Cu3Pd3Au6In4 in Fmmm; BLYP (remark: doubtful); electronic DOS in a window of about ±0.4 eV centered on the Fermi energy 0.335 states/eV per atom